Calculated properties

Compound, Space group, System, Functional, Remark, Result
Al0.25Ga0.75N/AlN on Al0.25Ga0.75N(0001), -, -, HSE06+SOC, -, CBO (AlN relative to Al0.25Ga0.75N) 1.09 eV; calculated band gap E_g of Al0.25Ga0.75N 3.77 eV; calculated band gap E_g of AlN 5.22 eV
MgCdTe2, Cm, at 300 K, r2SCAN+rVV10, -, median mean free path of heat-carrying phonons 130 nm; median group velocity of heat-carrying phonons 1.7 km s⁻¹; median relaxation time of heat-carrying phonons 71 ps
Co2Fe0.5Ti0.5Ga, Fm-3m, random alloy, r²SCAN, -, heat of mixing 24.0 meV atom⁻¹; solid-solution interaction parameter W 0.384 eV per shared site; calculated density 8.43 g/cm^3; V/V_Vegard − 1 -0.5 %
LiScPtSn, "F-43m, no. 216", (001) plane strained biaxially by +1%, LDA, -, strain energy 1.550 meV atom⁻¹; mean biaxial stress (tension positive) 1.573 GPa
Hf3ZrN4, "Pm-3m, no. 221", spin-orbit: if heavy, "the bands' velocities (r2SCAN, with PBEsol's spin-orbit correction)", -, "plasma frequency (r2SCAN, with any SOC correction) 8.98 eV"
La3BeCrS7, P63, -, r²SCAN, -, in-plane (ab) electron effective mass 11 mₑ; c-axis electron effective mass 2.2 mₑ
Ca4TiSn3Si4O20, P-1, -, r²SCAN, without LO-TO splitting, highest optical phonon frequency at Γ 984 1/cm
ScAl2N3, "P3m1, no. 156", -, HSE06+BSE, -, binding energy of the lowest zero-momentum exciton 0.472 eV; E_opt (first bright exciton) 3.821 eV; n(589 nm) with excitonic effects 2.462
MgInAlTe4, I-4, "interstitial H, in the growth that favours it most", r2SCAN+rVV10 with HSE06 band edges, -, defect formation energy at mid-gap 1.71 eV
Sc2Ni2Ga, "Cmmm, no. 65", -, r²SCAN, -, real part of the relative permittivity at 633 nm -4.1; absorptive part ε_2 of the complex permittivity for 633 nm light 16
CdZn3Se4, Amm2, -, r2SCAN+rVV10, -, 44 component of the elastic stiffness tensor in Voigt notation 33.6 GPa; 55 component of the elastic stiffness tensor in Voigt notation 32.7 GPa; 66 component of the elastic stiffness tensor in Voigt notation 14.5 GPa
pinchite (Hg5O4Cl2), -, "(110) surface plane, Cl-terminated, with a half-occupied layer of Hg, 2 O, Hg and Hg3O2 beneath", r²SCAN, -, energy of occupied surface states above the valence band maximum 0.24 eV; azimuthally averaged tensile surface stress 0.2 N/m
C11H9CuN2O6P, "P-1, no. 2", -, r2SCAN+rVV10, -, energy separation to the next valence band of the same spin 0.00 eV; energy distance to the opposite-spin VBM 0.34 eV
Sr2BiInTe5, "Cmc21, no. 36", -, r2SCAN+rVV10, -, energy above the ground-state hull 13 meV atom⁻¹; cohesive energy per atom 3.49 eV per atom; calculated density 6.09 g/cm^3; ΔE_f with SOC -1.060 eV per atom
Ta2Nb5Cr, "Pbam, no. 55", -, r²SCAN, -, Nb–Nb nearest-neighbor distance 2.81 angstrom; nearest-neighbour bond length d(Ta–Cr) 2.82 angstrom
amorphous Zn34.5Sn10.3O55.2, -, -, r2SCAN+rVV10, a learned potential made the glass, glass-limit thermal conductivity at 300 K from Cahill's formula 0.96 W m⁻¹ K⁻¹; Cahill–Pohl κ_min(T → ∞) 1.1 W m⁻¹ K⁻¹; longitudinal acoustic velocity 5.17 km s⁻¹; shear wave speed 2.58 km s⁻¹
Mg4Mo3O12, "Pnma, no. 62", "neutral oxygen-site vacancy (V_O), 8d site (0.02, 0.62, 0.28), O-rich conditions", r2SCAN+U, -, variation of the total magnetic moment 0.0 μ_B
MgHg2S3, "Cmc21, no. 36", p-type carriers, r2SCAN+SOC, "The undoped crystal's own electrons and holes change the coefficient by 10 μV/K or more up to 10¹⁸ per cm³ at 900 K, and the second set's often at heavier doping and lower temperature too. Those values hang on the gap, and on giving electrons and holes the same relaxation time. r2SCAN usually makes a gap too narrow. HSE06 gives these bands a gap of 1.74 eV", maximum PF/τ at 300 K 10 ×10¹⁰ W/(m K² s); maximum PF/τ at 600 K 30 ×10¹⁰ W/(m K² s); maximum PF/τ at 900 K 47 ×10¹⁰ W/(m K² s)
CrB-type YGe, "Cmcm, no. 63", spin-orbit: if heavy, r2SCAN with the coupling to phonons, -, Sommerfeld constant from r2SCAN with any spin-orbit coupling correction included 2.73 mJ/(mol K²)
bridgmanite (MgSiO3), -, manganese atom occupying a magnesium lattice site (Mn_Mg), HSE, -, trap level E_t − E_v (+2/+1) 1.03 eV; trap depth E_c − E_t (+2/+1) 6.91 eV; trap level E_t − E_v (+1/0) 2.25 eV; trap depth E_c − E_t (+1/0) 5.68 eV
Zr4PbGe, "Imma, no. 74", -, r²SCAN, -, enthalpy of formation -0.5 eV per atom
TlPuH2Cl8, "P-1, no. 2", -, r2SCAN+rVV10, -, magnitude of the spin contribution to the plutonium magnetic moment in the presence of SOC 2.95 μ_B; net spin moment μ_S from a spin-orbit calculation 2.86 μB per formula unit
FeNi3, "Pmmn, no. 59", -, r²SCAN, -, iron 3d occupation number per atom 6.6; mean energy of the filled iron 3d states measured from the Fermi level -3.49 eV; nickel 3d occupation number per atom 8.8; mean energy of the filled nickel 3d states measured from the Fermi level -2.40 eV
DyPtGa, Pnma, -, r²SCAN, -, Tc for a Coulomb pseudopotential of 0.10 with 4f moments neglected 1.4 K; Tc for a Coulomb pseudopotential of 0.16 with 4f moments neglected 0.48 K